When Sr5NiBi2 (Pbam) is calculated with r²SCAN+rVV10, the unit cell volume (Z = 2) is 562.1 Å³ and the volume per atom is 35.13 Å³.

We ran r²SCAN+rVV10 on Y4CdCl12 (C2/m) and found that its unit-cell volume (68 atoms) is 1697 Å³.